crystal; space group; functional; binding energy of a hydrogen-like donor [meV]; orbital radius of a hydrogen-like donor [Å]; static permittivity that screens a point charge
Sr2MgWO6; I4/m; r2SCAN; 107.4; 3.4; 20.7